| Formula | Symmetry | Theory | Result | expt. |
|---|---|---|---|---|
| CuNiPt$_{2}$O$_{6}$ | Cmmm, no. 65 | r2SCAN+U shifted to the HSE06 gap | refractive index n (λ → ∞) 2.65; clamped-ion dielectric permittivity ε(∞) 7.01; n at 589 nm 2.81; optical anisotropy Δn in the long-wavelength limit 0.133; birefringence value (Δn) at λ = 589 nm 0.172; direct absorption onset at α = 1 μm⁻¹ 2.95 eV | - |
| CaZnO$_{2}$ | Pnma, no. 62 | r2SCAN shifted to the HSE06 gap | refractive index n (λ → ∞) 1.93; clamped-ion dielectric permittivity ε(∞) 3.72; n at 589 nm 1.97; optical anisotropy Δn in the long-wavelength limit 0.014; birefringence value (Δn) at λ = 589 nm 0.013; ν$_{d}$ 32 | - |
| In$_{2}$Sn$_{2}$Te$_{5}$ | C2/m, no. 12 | r2SCAN+rVV10 shifted to the HSE06 gap | refractive index n (λ → ∞) 4.53; clamped-ion dielectric permittivity ε(∞) 20.5; n at 589 nm 3.62; optical anisotropy Δn in the long-wavelength limit 1.361; birefringence value (Δn) at λ = 589 nm 0.443; direct absorption onset at α = 1 μm⁻¹ 0.44 eV | - |
| Tl$_{2}$CuMnCl$_{6}$ | I4/m, no. 87 | r2SCAN+U shifted to the HSE06 gap | refractive index n (λ → ∞) 2.23; clamped-ion dielectric permittivity ε(∞) 4.96; n at 589 nm 2.79; optical anisotropy Δn in the long-wavelength limit 0.312; birefringence value (Δn) at λ = 589 nm 0.784; direct absorption onset at α = 1 μm⁻¹ 1.81 eV | - |
| Sr$_{5}$PbO$_{6}$ | C2/m, no. 12 | r2SCAN shifted to the HSE06 gap | refractive index n (λ → ∞) 2.03; clamped-ion dielectric permittivity ε(∞) 4.12; n at 589 nm 2.10; optical anisotropy Δn in the long-wavelength limit 0.002; birefringence value (Δn) at λ = 589 nm 0.003; ν$_{d}$ 21 | - |
| Fr$_{2}$PbF$_{6}$ | P-3m1, no. 164 | r2SCAN shifted to the HSE06 gap | refractive index n (λ → ∞) 1.58; clamped-ion dielectric permittivity ε(∞) 2.50; n at 589 nm 1.60; optical anisotropy Δn in the long-wavelength limit 0.017; birefringence value (Δn) at λ = 589 nm 0.017; ν$_{d}$ 52 | - |
| CsRb$_{2}$PtO$_{4}$ | Immm, no. 71 | r2SCAN shifted to the HSE06 gap | refractive index n (λ → ∞) 2.06; clamped-ion dielectric permittivity ε(∞) 4.22; n at 589 nm 2.35; optical anisotropy Δn in the long-wavelength limit 0.547; birefringence value (Δn) at λ = 589 nm 0.832; direct absorption onset at α = 1 μm⁻¹ 2.24 eV | - |
| Ba2SnTe2F2 | P-4m2 | r2SCAN+rVV10 shifted to the HSE06 gap | refractive index n (λ → ∞) 2.62; clamped-ion dielectric permittivity ε(∞) 6.85; n at 589 nm 2.98; optical anisotropy Δn in the long-wavelength limit 0.148; birefringence value (Δn) at λ = 589 nm 0.260; direct absorption onset at α = 1 μm⁻¹ 1.90 eV | - |
| Cs$_{2}$CaThS$_{4}$ | P2/m, no. 10 | r2SCAN+rVV10 shifted to the HSE06 gap | refractive index n (λ → ∞) 2.12; clamped-ion dielectric permittivity ε(∞) 4.49; n at 589 nm 2.21; optical anisotropy Δn in the long-wavelength limit 0.067; birefringence value (Δn) at λ = 589 nm 0.080; ν$_{d}$ 16 | - |
| FeAsP | P2/m | r2SCAN shifted to the HSE06 gap | refractive index n (λ → ∞) 3.97; clamped-ion dielectric permittivity ε(∞) 15.8; n at 589 nm 4.74; optical anisotropy Δn in the long-wavelength limit 0.258; birefringence value (Δn) at λ = 589 nm 0.704; direct absorption onset at α = 1 μm⁻¹ 1.74 eV | - |
| Cs2CdNp2Se6 | C2/m | r2SCAN+rVV10 shifted to the HSE06 gap | refractive index n (λ → ∞) 2.31; clamped-ion dielectric permittivity ε(∞) 5.35; n at 589 nm 2.52; optical anisotropy Δn in the long-wavelength limit 0.244; birefringence value (Δn) at λ = 589 nm 0.401; direct absorption onset at α = 1 μm⁻¹ 2.47 eV | - |
| CrGeRuO6 | P42nm | r2SCAN+U shifted to the HSE06 gap | refractive index n (λ → ∞) 2.81; clamped-ion dielectric permittivity ε(∞) 7.91; n at 589 nm 2.99; optical anisotropy Δn in the long-wavelength limit 0.144; birefringence value (Δn) at λ = 589 nm 0.519; direct absorption onset at α = 1 μm⁻¹ 1.29 eV | - |
| TlSe-type KInS$_{2}$ | - | r2SCAN shifted to the HSE06 gap | refractive index n (λ → ∞) 2.17; clamped-ion dielectric permittivity ε(∞) 4.71; n at 589 nm 2.27; optical anisotropy Δn in the long-wavelength limit 0.182; birefringence value (Δn) at λ = 589 nm 0.203; ν$_{d}$ 15 | - |
| BaCaZnF6 | Imma | r2SCAN shifted to the HSE06 gap | refractive index n (λ → ∞) 1.50; clamped-ion dielectric permittivity ε(∞) 2.24; n at 589 nm 1.50; optical anisotropy Δn in the long-wavelength limit 0.021; birefringence value (Δn) at λ = 589 nm 0.022; ν$_{d}$ 94 | - |
| Ce$_{2}$N$_{2}$Te | I4/mmm, no. 139 | r2SCAN shifted to the HSE06 gap + SOC | refractive index n (λ → ∞) 3.49; clamped-ion dielectric permittivity ε(∞) 12.2; n at 589 nm 4.07; optical anisotropy Δn in the long-wavelength limit 0.291; birefringence value (Δn) at λ = 589 nm 0.030; direct absorption onset at α = 1 μm⁻¹ 1.30 eV | - |
| rubidium tetrachloropalladate | P4/mmm, no. 123 | r2SCAN+rVV10 shifted to the HSE06 gap | refractive index n (λ → ∞) 1.70; clamped-ion dielectric permittivity ε(∞) 2.88; n at 589 nm 1.73; optical anisotropy Δn in the long-wavelength limit 0.178; birefringence value (Δn) at λ = 589 nm 0.205; ν$_{d}$ 27 | refractive index = 1.715 (at 589 nm, in the basal plane) |
| P$_{4}$N$_{4}$Cl$_{8}$ | P4$_{2}$/n, no. 86 | r2SCAN+rVV10 shifted to the HSE06 gap | refractive index n (λ → ∞) 1.77; clamped-ion dielectric permittivity ε(∞) 3.14; n at 589 nm 1.80; optical anisotropy Δn in the long-wavelength limit 0.045; birefringence value (Δn) at λ = 589 nm 0.047; ν$_{d}$ 45 | refractive index = 1.675 (at 589 nm, along c, 298 K) |